[PET-MAD-S 1.6 (machine-learned potential)] TlHfSe2Cl (P21/m), (010) surface, 11.3 Å film: surface energy σ = 0.37 J/m^2
[GGA-PBEsol] tetragonal V8Mo (I4/mmm), (101) surface plane, t_film = 8.5 Å: surface energy σ = 2.91 J/m^2
[r²SCAN] tetragonal Y2In3 (P4/mbm), (221) surface plane: surface energy σ = 1.00 J/m^2
[r²SCAN] triclinic Sr16Ru15O48 (P-1), (001) surface plane: surface energy σ = 1.16 J/m^2
[r²SCAN] Nb12SnGe3 (R-3c), (32-51) surface: surface energy σ = 2.12 J/m^2
[DFT-LDA] In2AlN2P (Imm2), (010) surface, 10.0 Å film (remark: doubtful: it includes the strain energy of another functional's geometry): surface energy σ = 0.30 J/m^2
[r²SCAN] Ba2DySbO6 (Fm-3m), (100) surface: surface energy σ = 1.18 J/m^2
[r²SCAN] hexagonal SrPd2Pt3 (P6/mmm), (10-10) surface plane: surface energy σ = 1.56 J/m^2
[r²SCAN] tetragonal LiCu15InB15S32 (P-4), (101) surface plane: surface energy σ = 0.40 J/m^2
[r²SCAN] orthorhombic Rb2GeBr4 (Pnma), (013) surface plane: surface energy σ = 0.12 J/m^2
[HSE03] CaLaCuTe3 (P21/m), (010) surface, 6.4 Å film (remark: doubtful: it includes the strain energy of another functional's geometry): surface energy σ = 0.64 J/m^2
[DFT-LDA] hexagonal WPt3 (P6_3/mmc), (0001) surface plane, t_film = 9.2 Å (remark: doubtful: it includes the strain energy of another functional's geometry): surface energy σ = 2.47 J/m^2